Q: What does r2SCAN give for Al5Cu3La2 (space group Ibam)?
A: The unscreened Drude ħω_p is 4.05 eV, the minimum unscreened ħω_p over polarizations is 3.91 eV, the ħω of the lowest plasmon is 13.27 eV, the solar absorptance at zero transmittance is 41 %, the T_lum (film thickness 10 nm) is 25 % and the hyperbolic window width is 0.00 eV.

Q: What does PBEsol give for MoW2TaN4 (space group Amm2)?
A: The enthalpy of formation is -0.6 eV atom⁻¹.